[DFT-r2SCAN] Ta2Ru3In [P4/mmm]: density of states at the Fermi energy = 0.49 per eV per atom
[r2SCANh] Ga2Al6P6S3 [Cmc21]: calculated minimum direct energy gap = 3.23 eV, calculated electronic band gap E_g with SOC included = 3.07 eV, density = 2.70 g cm⁻³, decomposition energy ΔE_d (compound minus competing phases) = 30 meV/atom